First-principles data

Q: What does r²SCAN give for the Ge_Ir⁰ defect (site 2 of 3) in Ca2Ir4ZnGe3 (space group P-4m2) (30-atom cell, from the pure elements)?
A: The defect formation enthalpy ΔHf is 2.2 eV.

Task: estimate the rev-vdW-DF2 result for the B_i⁰ defect in Ca3AuAl3Ge2 (space group P31m) (27-atom cell, from the pure elements) (remark: doubtful: it includes the strain energy of another functional's geometry).
Answer: defect formation enthalpy ΔHf 1.9 eV

Task: estimate the HSE06 result for the Hg_Cd⁰ defect (site 7 of 7) in ordered Cd0.875Hg0.125S (space group P3m1) (48-atom cell, from the pure elements) (remark: doubtful: it includes the strain energy of another functional's geometry).
Answer: defect formation enthalpy ΔHf 1.1 eV

Task: estimate the r²SCAN result for a neutral Al vacancy in La5Ni2Al3 (space group Cmcm) (site 4c at 0 0.62 0.25, Al-rich).
Answer: defect formation enthalpy ΔHf 2.2 eV

Task: estimate the r²SCAN result for the V_Sr⁰ defect in Sr2PdO3 (space group Immm) (Sr-rich).
Answer: defect formation enthalpy ΔHf 6.9 eV

Task: estimate the r2SCAN+D3(BJ) result for a neutral Mo vacancy (next to 6 S) in NbMo3S7Se (space group Cm) (24-atom cell, from the pure elements) (remark: doubtful: the cell, or its vacuum, may be too small for this result).
Answer: defect formation enthalpy ΔHf 5.3 eV

Q: What does MACE-MPA-0 (machine-learned potential) give for the V_Ti⁰ defect (11-fold site) in Ti5Ge3 (space group Fmmm) (32-atom cell, Ti-rich)?
A: The defect formation enthalpy ΔHf is 2.6 eV.

Q: What does r²SCAN give for the V_B⁰ defect in RBBF (space group R-3c) (B-rich)?
A: The defect formation enthalpy ΔHf is 11.0 eV.

Q: What does PBEsol give for the V_Li⁰ defect in LiRuBi2O6 (space group P21/c) (40-atom cell, from the pure elements) (remark: not the ground state; doubtful)?
A: The defect formation enthalpy ΔHf is 3.4 eV.

Task: estimate the r²SCAN result for a neutral Ti-on-Ge antisite in Ti5Ge2Si (space group Fmmm) (32-atom cell, from the pure elements).
Answer: defect formation enthalpy ΔHf 2.4 eV

Q: What does r²SCAN give for a neutral Ru-on-Ir antisite in RuIr3O8 (space group R-3) (24-atom cell, from the pure elements) (remark: doubtful)?
A: The defect formation enthalpy ΔHf is -0.8 eV.

Task: estimate the r2SCAN+rVV10 result for a neutral C vacancy in C10H14Cl4CoN4 (space group C2/c) (site 8f at 0.01 0.33 0.39, C-rich).
Answer: defect formation enthalpy ΔHf 0.2 eV

Task: estimate the HSE06 result for the V_Ca⁰ defect in SrCa2Au (space group P4/mmm) (32-atom cell, from the pure elements) (remark: doubtful: it includes the strain energy of another functional's geometry).
Answer: defect formation enthalpy ΔHf 1.3 eV

Task: estimate the PET-OMat-S (machine-learned potential) result for the Al_Rh⁰ defect in TaRh2Al (space group I4/mmm) (32-atom cell, from the pure elements).
Answer: defect formation enthalpy ΔHf 1.5 eV

Task: estimate the PBEsol result for the F_i⁰ defect in B2PSb (space group R3m) (32-atom cell, from the pure elements).
Answer: defect formation enthalpy ΔHf -0.2 eV

Task: estimate the PBEsol result for the V_Ti⁰ defect (site 1 of 2) in Nb2Ti3C5 (space group R-3m) (40-atom cell, from the pure elements) (remark: doubtful: the cell's symmetry or starting geometry may have kept it from a lower structure).
Answer: defect formation enthalpy ΔHf 8.0 eV

Task: estimate the r²SCAN result for the V_O⁰ defect in barium tetraborate (space group Pnma) (site 8d at 0.11 0.61 0.87, O-rich).
Answer: defect formation enthalpy ΔHf 6.4 eV

Q: What does PET-OMat-S+D3(BJ) (machine-learned potential) give for the Sn_i⁰ defect in CaSn2S5 (space group Pmmn) (32-atom cell, from the pure elements)?
A: The defect formation enthalpy ΔHf is -0.7 eV.

Q: What does r2SCAN+rVV10 give for a neutral Se vacancy in HfSe5 (space group Cmcm) (Se-rich)?
A: The defect formation enthalpy ΔHf is 1.2 eV.

Task: estimate the HSE06+D3(BJ) result for the Cl_Se⁰ defect (site 3 of 3) in WSe6ICl6 (space group P-1) (28-atom cell, from the pure elements) (remark: doubtful: it includes the strain energy of another functional's geometry).
Answer: defect formation enthalpy ΔHf -0.3 eV

Q: What does r²SCAN give for a neutral V vacancy in Ba2VN3 (space group Cmce) (V-rich)?
A: The defect formation enthalpy ΔHf is 7.3 eV.

Task: estimate the rev-vdW-DF2 result for the Te_Sc⁰ defect (next to 1 Se, 2 Si and 3 Te) in Sc6Si2Te3Se (space group P-1) (36-atom cell, from the pure elements) (remark: doubtful: it includes the strain energy of another functional's geometry).
Answer: defect formation enthalpy ΔHf 2.9 eV

Task: estimate the r²SCAN result for the V_O⁰ defect in Cu5Sc5O13 (space group P1) (site 1a at 0.9 0.05 0.8, O-rich).
Answer: defect formation enthalpy ΔHf 1.3 eV

Q: What does OFR2 give for the Hf_Al⁰ defect (13-fold site) in HfRh2Al5 (space group I4/mmm) (40-atom cell, from the pure elements) (remark: doubtful: it includes the strain energy of another functional's geometry)?
A: The defect formation enthalpy ΔHf is 0.5 eV.